crystal & space group & method & electric field gradient Vzz at K [×10²¹ V/m²] & K quadrupolar asymmetry parameter ηQ & magnitude of the K quadrupole coupling constant [MHz] & highest zero-field quadrupole resonance frequency of the K nuclei [MHz] & electric field gradient Vzz at In [×10²¹ V/m²] & In quadrupolar asymmetry parameter ηQ \\
\hline
trigonal KInZrF6 & P-31c, #163 & DFT (r2SCAN) & 1.56 & 0.00 & 2.28 & 1.14 & 2.72 & 0.00 \\